Calculated properties

Within PET-MAD-S 1.6 (machine-learned potential), WTi3 (space group Cmmm) is found to have a unit cell volume of 134.5 Å³ and a number of formula units Z of 2. Within DFT-r2SCAN, LiSnP3O9 (space group P-1, triclinic) is found to have a volume of the unit cell (Z = 2) of 355.3 Å³.